Calculated properties

| compound | space group | theory | remark | magnetization M [μB/atom] |
|---|---|---|---|---|
| Heusler AlNbNi2 | - | optB86b-vdW | - | 0.00 |
| Ge2NiCl6 | P-3 | HSE06 | - | 0.22 |
| MnGaSe3 | C2/m | r²SCAN+rVV10 | - | 0.00 |
| titanium(III) chloride | #15 | r²SCAN+U+rVV10 | - | 0.00 |
| ScHf5N4 | C2/m | LDA | - | 0.00 |
| AuPt2Rh | #123 | r2SCAN | - | 0.48 |
| Ge3Ti4V | #182 | r2SCAN | - | 0.00 |
| andalusite (Al2O5Si) | - | HSE06 | - | 0.00 |
| Ta2NbN3 | P-6 | r2SCAN | - | 0.00 |
| F6Li2W | #162 | r²SCAN+U | the magnetic order is undecided | 0.22 |
| Fe5Tl | #123 | optPBE-vdW | - | 2.07 |
| BaLiSi2ThZn | #156 | r2SCAN | the magnetic order is undecided | 0.10 |
| CrCu3Pd6 | #11 | r2SCAN | - | 0.00 |
| Y8CoIn3 | P63mc | r2SCAN | - | 0.00 |
| CoLa3Zn | #12 | r²SCAN+rVV10 | - | 0.00 |
| tetragonal YC2 | I4/mmm | r²SCAN+rVV10 | - | 0.00 |